ZrNiAs (#63)
functional: PBEsol+DMFT
Sommerfeld coefficient: 6.153 mJ/(mol K²)